Calculated properties

Y2ScAl3 (P4/mmm) | r2SCAN | intensity reflection coefficient at 450 nm: 57 % | intensity reflection coefficient at 550 nm: 62 % | intensity reflection coefficient at 633 nm: 60 % | intensity reflection coefficient at 650 nm: 60 %